SrGaSb (#62) by DFT-PBEsol -> lowest optical-branch frequency at the BZ center (negative for an imaginary mode) 28.58 cm⁻¹
BaTi2P2 (I4/mmm) by DFT-PBEsol -> lowest optical-branch frequency at the BZ center (negative for an imaginary mode) 91.61 cm⁻¹, 300 K lattice-scattering resistivity in the basal plane 27.73 μΩ-cm, ρ$_{ph}$(300 K) along c 54.41 μΩ-cm, electron-phonon coupling parameter 0.408, 300 K electron mean free path 4.394 nm
BaMgAsBr (#129), biaxially strained by +2% in the (110) plane, cell otherwise fixed by DFT-PBEsol -> lowest optical-branch frequency at the BZ center (negative for an imaginary mode) 34.31 cm⁻¹, one-third of the trace of the high-frequency dielectric tensor 7.282, static refractive index n(0) averaged over directions 2.699
SrAgO$_{2}$ (#12), +1.2% [001] uniaxial strain by DFT-r2SCAN -> lowest optical-branch frequency at the BZ center (negative for an imaginary mode) 63.80 cm⁻¹
MoNi$_{3}$Zn$_{2}$ (#123) by DFT-PBEsol -> lowest optical-branch frequency at the BZ center (negative for an imaginary mode) 108.2 cm⁻¹
CdPbF6 (R-3), on the lattice of ZnPbF6 by DFT-PBEsol -> lowest optical-branch frequency at the BZ center (negative for an imaginary mode) 84.14 cm⁻¹, one-third of the trace of the high-frequency dielectric tensor 2.872, static refractive index n(0) averaged over directions 1.695, optical birefringence (extraordinary minus ordinary) 0.010
ordered Mg$_{0.2}$Cd$_{0.4}$Hg$_{0.4}$S (#44) by DFT-PBEsol -> lowest optical-branch frequency at the BZ center (negative for an imaginary mode) 24.22 cm⁻¹
CuCdGaS3 (Cm), -1.5% biaxial strain in the (001) plane by DFT-PBEsol -> lowest optical-branch frequency at the BZ center (negative for an imaginary mode) 55.33 cm⁻¹
L12 VPt$_{3}$, -2% [111] uniaxial strain by MEAM (force field) -> lowest optical-branch frequency at the BZ center (negative for an imaginary mode) 128.7 cm⁻¹
Hf$_{2}$V$_{3}$Ni (#166) by DFT-HSE06 -> lowest optical-branch frequency at the BZ center (negative for an imaginary mode) 116.2 cm⁻¹
Cd3Hg2Zn3S8 (P3m1), -1% biaxial strain in the (0001) plane by Stillinger-Weber (force field) -> lowest optical-branch frequency at the BZ center (negative for an imaginary mode) 25.99 cm⁻¹
RbF$_{2}$ (#139), lattice fixed to that of CsF$_{2}$ by DFT-PBEsol -> lowest optical-branch frequency at the BZ center (negative for an imaginary mode) 57.30 cm⁻¹